* Na2BaCoO4 [I-42m]: r2SCAN+U E$_{f}$ -1.80 eV atom⁻¹
* Ba2YbUO6 [P-1]: r2SCAN+U E$_{f}$ -3.51 eV atom⁻¹
* CsEuO$_{2}$ [P6$_{3}$/mmc]: DFT (r2SCAN) E$_{f}$ -2.46 eV atom⁻¹
* Cu4Zn2Sn2SeS7 [Pm]: PET-MAD-S 1.6+D3(BJ) (machine-learned potential) E$_{f}$ -0.61 eV atom⁻¹
* TaGeSi [C2/m]: DFT (PBEsol) E$_{f}$ -0.38 eV atom⁻¹
* SrCdBiF [P4/nmm]: r2SCAN+rVV10 E$_{f}$ -1.90 eV atom⁻¹
* Cu$_{2}$B$_{2}$S$_{3}$Se [Pc]: DFT (PBEsol) E$_{f}$ -0.34 eV atom⁻¹
* Mg$_{8}$CuIn$_{2}$ [Immm]: DFT (r2SCAN) E$_{f}$ -0.07 eV atom⁻¹
* Ba$_{8}$RhPt$_{2}$In [P2/m]: DFT (r2SCAN) E$_{f}$ -0.47 eV atom⁻¹
* Ti$_{4}$Fe$_{2}$AlC$_{5}$ [P6$_{3}$/mmc]: DFT (r2SCAN) E$_{f}$ -0.62 eV atom⁻¹
* MgSi$_{3}$ [P2$_{1}$/m], NSP calculation: DFT (r2SCAN) E$_{f}$ 0.01 eV atom⁻¹
* PrAs [Fm-3m]: r2SCAN+rVV10 E$_{f}$ -1.78 eV atom⁻¹; vs observed: formation enthalpy = -73.4 kcal/mol (NaCl structure)
* Nb4V3Mn11 [P-3m1]: DFT (r2SCAN) E$_{f}$ -0.01 eV atom⁻¹
* La$_{3}$CrC$_{3}$ [Cmcm]: DFT (r2SCAN) E$_{f}$ -0.20 eV atom⁻¹
* Mg$_{3}$Sc$_{4}$Zr [P4/mmm]: DFT (r2SCAN) E$_{f}$ -0.04 eV atom⁻¹
* MoFeGa [P$\bar{6}$2m]: DFT (r2SCAN) E$_{f}$ 0.03 eV atom⁻¹
* K2MgPt2O6 [C2/m]: DFT (r2SCAN) E$_{f}$ -1.48 eV atom⁻¹